According to SCAN, NaGaS₂ (space group I-42d, No. 122) has a formation energy of -1.13 eV per atom. According to optPBE-vdW, SiSbTe₃ (space group R-3, No. 148) has a formation energy of -0.12 eV per atom. At the r²SCAN level, Ti₃NbN₅ (space group Cmcm, No. 63) shows a formation energy of -1.56 eV per atom. According to HSE06, TiSn₄S₁₀ (space group P-3m1, No. 164) (remark: doubtful: it includes the strain energy of another functional's geometry) has a formation energy of -0.58 eV per atom. At the r²SCAN level, Mo₄PdAuN₂ (space group P2/m, No. 10) shows a formation energy of -0.26 eV per atom. At the r²SCAN+U level, Sr₂CrOsO₆ (space group C2/m, No. 12) shows a formation energy of -2.45 eV per atom. According to r²SCAN, NiCu₂Sn₃ (space group P6₃/mmc, No. 194) has a formation energy of -0.07 eV per atom. According to r²SCAN, LaCuAl3 (space group I-4m2) has a formation energy of -0.43 eV per atom. At the r²SCAN+rVV10 level, Fr6H5F (space group C2/m) shows a formation energy of -0.66 eV per atom. According to r²SCAN, SmTiGe (space group I4/mmm, No. 139) has a formation energy of -0.79 eV per atom. At the r²SCAN level, Ba2InGa (space group Amm2) shows a formation energy of -0.46 eV per atom. At the PBEsol level, CdHgRu₄P₂ (space group C2/m, No. 12) (2 + 2 superlattice) shows a formation energy of -0.25 eV per atom. According to r²SCAN+rVV10, C₁₅H₈ClNO₂ (space group P-1, No. 2) has a formation energy of -0.11 eV per atom. At the r²SCAN+rVV10 level, AlPNCl₅ (space group P-1, No. 2) shows a formation energy of -1.26 eV per atom. At the r²SCAN level, Ga₁₂Al₆Ge (space group R-3, No. 148) shows a formation energy of 0.12 eV per atom. According to r²SCAN, CaNi₄B₄ (space group P4₂/n, No. 86) has a formation energy of -0.35 eV per atom.